Task: estimate the r²SCAN result for monoclinic KHo(CO$_{3}$)$_{2}$ (C2/c, No. 15).
Answer: square root of the a-axis mean-square displacement of C at 298 K 0.094 Å, rms vibrational amplitude of C in the b direction at 298 K 0.093 Å, square root of the c-axis mean-square displacement (MSD) of C at 298 K 0.103 Å, square root of the a-axis mean-square displacement of O at 298 K 0.127 Å, rms vibrational amplitude of O in the b direction at 298 K 0.121 Å and square root of the c-axis mean-square displacement (MSD) of O at 298 K 0.138 Å